Computed values

| formula | symmetry | method | result |
|---|---|---|---|
| Cu-Au-Ga compound Cu6AuGa2 | No. 71 | r2SCAN | E above hull 67 meV/atom; cohesive energy 3.64 eV atom⁻¹; N(E_F) 0.29 per eV per atom; band-structure Sommerfeld coefficient γ_band 6.12 mJ/(mol K²); mass density 9.85 g/cm³; formation enthalpy with spin-orbit coupling -0.041 eV atom⁻¹ |
| La-Au compound La5Au | No. 123 | r2SCAN | E above hull 14 meV/atom; cohesive energy 4.15 eV atom⁻¹; N(E_F) 1.13 per eV per atom; band-structure Sommerfeld coefficient γ_band 16.02 mJ/(mol K²); mass density 7.13 g/cm³; formation enthalpy with spin-orbit coupling -0.308 eV atom⁻¹ |
| Pd-Ag-Zn compound PdAgZn2 | No. 225 | r2SCAN | E above hull 34 meV/atom; cohesive energy 2.78 eV atom⁻¹; N(E_F) 0.29 per eV per atom; band-structure Sommerfeld coefficient γ_band 2.76 mJ/(mol K²); mass density 9.78 g/cm³ |
| Mn3VTe8 | R-3m | r²SCAN+rVV10 | E above hull 30 meV/atom; cohesive energy 3.36 eV atom⁻¹; N(E_F) 0.40 per eV per atom; band-structure Sommerfeld coefficient γ_band 11.3 mJ/(mol K²); mass density 6.36 g/cm³; formation enthalpy with spin-orbit coupling -0.417 eV atom⁻¹ |